Computed values

Within r2SCAN, AgBaPdSr (space group Amm2, orthorhombic) is found to have a phonon-limited resistivity at 300 K of 19 μΩ cm.
Within r2SCAN, Cu2S4TiZn (space group I-42m, tetragonal) is found to have a highest phonon frequency of 440 cm-1, a highest longitudinal phonon frequency at gamma of 440 cm-1, a mean phonon frequency of 212 cm-1, a Debye temperature of the mean phonon frequency of 406 K, a widest phonon gap of 73 cm-1 and a zero point energy of 39.4 meV/atom.